Simulation summary

r2SCAN predicts that corundum-type In$_2$O$_3$ (space group #167) has a unit-cell volume (hexagonal axes, 30 atoms) of 384.8 Å³.
r2SCAN predicts that ZrTiSi$_2$O$_8$ (space group #21) has a conventional cell volume (24 atoms) of 256.6 Å³.
PBE gives CaZrC4 (space group P-1) a conventional cell volume of 78.88 Å³ and a number of formula units Z of 1.
PBEsol predicts that BaZrO$_3$ (space group #65) has a volume of the unit cell (Z = 4) of 299.3 Å³.
r2SCAN gives FeAl$_5$ (space group #51) a unit-cell volume of 180.7 Å³, a number of atoms in the cell of 12 and a volume per atom of 15.06 Å³.
BLYP gives alpha-Fe a unit cell volume of 23.70 Å³ and a number of atoms in the cell of 2.
r2SCAN+rVV10 gives NaGaGeSe$_4$ (space group #82) a cell volume of 379.5 Å³, a number of formula units Z of 2 and a volume per atom of 27.11 Å³.
r2SCAN+rVV10 gives SrHf(BO$_3$)$_2$ (space group #148) a unit-cell volume (hexagonal axes, 30 atoms) of 359.7 Å³.
r2SCAN predicts that AlInSbBi (space group #25) has a cell volume of 134.7 Å³ and a number of formula units Z of 1.
r2SCAN+rVV10 predicts that Ba$_2$PdPt$_3$Bi$_4$ (space group #115) has a volume of the unit cell (Z = 1) of 260.3 Å³.
vdW-DF predicts that SrRhZn (space group #187) has a volume of the unit cell of 73.70 Å³ and a number of formula units Z of 1.
r2SCAN predicts that Sr2PtO4 (space group I41/acd) has a volume of the conventional unit cell (Z = 8) of 786.2 Å³.